First-principles data

| formula | symmetry | method | remark | result |
|---|---|---|---|---|
| aluminum molybdenum oxide (AlMo2O6) | #136 | hybrid DFT (HSE06) | - | volume of the unit cell 181.6 Å³; number of atoms in the cell 18 |
| Ta2NS2 | #164 | r2SCAN+rVV10 | - | volume of the unit cell (Z = 1) 79.85 Å³; volume per atom 15.97 Å³ |
| cubic ZrN | - | DFT (LDA) | - | conventional cell volume (8 atoms) 92.74 Å³ |
| Pd-Pt-Cu compound Pd6PtCu5 | #10 | DFT (r2SCAN) | - | unit cell volume (12 atoms) 163.4 Å³ |
| C28H20F4N6 | P21/m | optPBE-vdW | doubtful: the cell isn't fully relaxed | volume of the conventional unit cell (116 atoms) 1187 Å³; volume per atom 10.23 Å³ |
| calcium hafnium ruthenium oxide (Ca24Hf3RuO32) | #221 | DFT (r2SCAN) | - | unit cell volume 858.6 Å³; number of formula units Z 1 |
| Li2IBr | #122 | r2SCAN+D3(BJ)-ATM | - | cell volume 449.1 Å³; number of formula units Z 4 |
| Sn4C3Ge | I-42m | BEEF-vdW | - | unit cell volume (Z = 2) 313.4 Å³ |
| Mn-Cu-Zn compound MnCu2Zn | #31 | DFT (r2SCAN) | - | unit cell volume 102.5 Å³; number of atoms in the cell 8 |
| silver scandium oxide (Ag3ScO3) | #11 | DFT (r2SCAN) | - | volume of the unit cell (Z = 2) 199.9 Å³ |
| Sc-Ga compound ScGa | #62 | DFT-PBEsol | - | unit cell volume (Z = 4) 154.7 Å³; volume per atom 19.33 Å³ |
| TePCl | #156 | r2SCAN+D3(BJ) | - | unit cell volume (Z = 1) 73.98 Å³ |
| La-Rh-In compound La2RhIn8 | #123 | DFT (r2SCAN) | - | cell volume V 277.9 Å³; number of atoms in the cell 11 |
| GeP | #166 | r2SCAN+rVV10 | - | unit cell volume (hexagonal axes) 262.2 Å³; number of formula units Z 6; volume per atom 21.85 Å³ |
| indium aluminum antimonide (InAlSb2) | #216 | PET-OMAD-S (machine-learned potential) | - | volume of the conventional unit cell 2033 Å³; number of atoms in the cell 64 |
| Ba-Co-Ni compound BaCo3Ni2 | #191 | DFT-PBEsol | - | cell volume (6 atoms) 87.24 Å³; volume per atom 14.54 Å³ |